DFT results

CsCaZrF₇ (Cmcm) by HSE06 => calculated energy gap 8.41 eV
CuAsS (R-3m) by r2SCAN+rVV10 => unscreened free-carrier plasma energy ħω_p 3.92 eV, unscreened plasma energy (minimum over polarisation directions) 3.09 eV, position of the lowest plasmon resonance 19.29 eV, total solar absorptance of an opaque surface 54 %, visible light transmission (VLT) through a 10 nm film 66 %, spectral width of the hyperbolic regime 0.00 eV
Mg3ZnO4 (Cmmm), O vacancy, site 4h at 0.25 0 0.5, in the growth that favours it most by r2SCAN with HSE06 band edges (remark: further charges may be stable) => charge-state +2 formation energy (EF at the VB maximum) -3.11 eV, charge-state +1 formation energy (EF at the VB maximum) -0.41 eV, charge-state 0 formation energy (EF at the VB maximum) 2.75 eV
Ce₅Si₄ (P4₁2₁2) by r2SCAN => N(EF) 1.30 per eV per atom
AcTh₃Ru₄ (Pm) by r2SCAN => calculated density 11.98 g/cm³, formation energy with respect to competing phases 54 meV/atom, E_coh 6.21 eV/atom, N(EF) 0.64 per eV per atom
3C-SiC (F-43m), Y_Si defect, in the growth that favours it most by r2SCAN with HSE06 band edges (remark: further charges may be stable) => defect formation energy with EF halfway between the VBM and CBM 5.06 eV
CrCoNi3 (P21/m) by r2SCAN => EFG Vzz (Cr) 1.36 ×10²¹ V/m², EFG asymmetry (Cr) 0.41, magnitude of the Cr quadrupole coupling constant 4.93 MHz, highest NQR transition frequency for Cr 2.53 MHz, EFG Vzz (Co) -2.23 ×10²¹ V/m², EFG asymmetry (Co) 0.90
Ag₂Ga₂GeO₆ (C2/m), hole transport by HSE06 with spin–orbit coupling => peak relaxation-time-normalized power factor at 300 K 11 ×10¹⁰ W/(m K² s), peak relaxation-time-normalized power factor at 600 K 23 ×10¹⁰ W/(m K² s), peak relaxation-time-normalized power factor at 900 K 33 ×10¹⁰ W/(m K² s)
TaFePt₆ (P4/mmm) by r2SCAN with spin–orbit coupling => orbital contribution to the Fe magnetic moment with spins oriented along the c axis 0.027 μB, orbital magnetic moment of iron with spins along the a axis 0.058 μB
NbMoO4 (Cmmm) by r2SCAN+U shifted to the HSE06 gap => calculated offset of the absorption onset above the band gap 0.95 eV, direct optical absorption onset E_onset at 10 μm⁻¹ 2.44 eV, α_direct at λ = 589 nm 1.8 per μm, photovoltaic efficiency limit of a 0.5 μm film from direct optical transitions 10.4 %
Mn₂VSe₄ (C2/m) by r2SCAN => 1D u_rms(Mn) at 298 K 0.102 Å, 1D u_rms(V) at 298 K 0.096 Å, 1D u_rms(Se) at 298 K 0.096 Å
ZrSnO₄ (Cmmm) by HSE06+D3 => E_f -2.67 eV/atom
ScMnFe (Imma) by r2SCAN => magnitude of the Mn quadrupole coupling constant 23.5 MHz, highest NQR transition frequency for Mn 6.99 MHz, EFG Vzz (Fe) -2.75 ×10²¹ V/m², EFG asymmetry (Fe) 0.36
Pd2CrO6 (P-1), at 300 K by r2SCAN+rVV10 => cubic anharmonic force as a percentage of the harmonic force at classical thermal displacements 15, four-phonon percentage of the total scattering rate of heat-carrying phonons 9, percentage contribution of tunneling to thermal conductivity 1
GeH₃Cl (Cmc2₁), at 1.5 GPa by GW (G0W0@HSE06) => calculated energy gap 7.81 eV
ABW-type RbAlSiO₄ by r2SCAN => Si a-axis RMS displacement at 298 K 0.084 Å, rms vibrational amplitude of Si in the b direction at 298 K 0.079 Å, Si c-axis RMS displacement at 298 K 0.075 Å, O a-axis RMS displacement at 298 K 0.120 Å, rms vibrational amplitude of O in the b direction at 298 K 0.124 Å, O c-axis RMS displacement at 298 K 0.103 Å
amorphous Hf82La18 oxide by r2SCAN+rVV10 (remark: a learned potential made the glass) => ion-clamped dielectric constant 4.38, static relative permittivity 23.0
Ca₂V₂O₇ (C2/m) by r2SCAN => electron effective mass me* at 17° from a 1.8 mₑ, conduction-band effective mass at 17° from the normal to the (001) plane 2.9 mₑ, electron effective mass along the b axis 34 mₑ
RuSO₄ (Cmcm) by the study of doping limits (r2SCAN, against HSE06's band edges) => p-type Fermi-level pinning energy above the valence-band maximum -1.99 eV, n-type pinning energy below the CBM 2.71 eV
YCd₄O(BO₃)₃ (Cm) by LDA => E_f -2.28 eV/atom
CaAs (Fm-3m) by PET-MAD-S 1.6 (machine-learned potential) => relative total energy (P-62m phase taken as zero) 333.5 meV/atom
Pt3Cd (Pm-3m), +1.6% biaxial strain in the (001) plane, other dimensions held by PBEsol => lowest zone-center optical phonon frequency (negative if imaginary) 103.0 cm⁻¹
Hf4AlC2N (P63/mmc) by r2SCAN => calculated density 11.37 g/cm³, formation energy with respect to competing phases 25 meV/atom, E_coh 7.35 eV/atom, N(EF) 0.37 per eV per atom
WGaSi (Pbcm) by r2SCAN => E_f -0.08 eV/atom
cubic germanium(110) grown on monoclinic Ba₃As₁₄(010) by r2SCAN+rVV10 with HSE06 band edges => VBM of Ge relative to Ba₃As₁₄ 1.49 eV, CBM of Ge relative to Ba₃As₁₄ 0.404 eV
cubic double perovskite Sr₂GaSbO₆, free carriers (electrons) by r2SCAN with spin–orbit coupling => peak relaxation-time-normalized power factor at 300 K 2.0 ×10¹⁰ W/(m K² s), peak relaxation-time-normalized power factor at 600 K 5.5 ×10¹⁰ W/(m K² s), peak relaxation-time-normalized power factor at 900 K 10 ×10¹⁰ W/(m K² s)
VMnCoSi (F-43m) by r2SCAN => shear modulus of elasticity 124 GPa, Young modulus 314 GPa, Poisson's ratio (μ) 0.27, calculated density 7.21 g/cm³, incompressibility K 227 GPa, universal anisotropy index A^U 0.45
Ba₂GaGeN (P2₁/m) by HSE06 with spin–orbit coupling => electrical conductivity per relaxation time σ/τ of the undoped material at 300 K 0.0030 ×10¹⁸ per Ω m s, electrical conductivity per relaxation time σ/τ of the undoped material at 600 K 0.29 ×10¹⁸ per Ω m s, electrical conductivity per relaxation time σ/τ of the undoped material at 900 K 1.6 ×10¹⁸ per Ω m s
MnRh (Pmma) by PBEsol => calculated density 10.56 g/cm³, mean distance to the closest neighbouring atom 2.555 Å, length of lattice vector a 4.149 Å, lattice parameter b 2.659 Å, c-axis length 4.500 Å, Rh-site bond length averaged over the 12 nearest neighbours 2.605 Å
TiVO₄ (110) surface (I4₁md), 11.4 Å film by HSE06 => valence band maximum below the vacuum level 6.51 eV
Sr₂Ge₂Si (C2/m) by r2SCAN => spectral reflectance R(λ) at 450 nm 42 %, spectral reflectance R(λ) at 550 nm 39 %, spectral reflectance R(λ) at 633 nm 39 %, spectral reflectance R(λ) at 650 nm 39 %
PuCuZnP₂ (P3m1) by r2SCAN => atomic volume 18.1 Å³/atom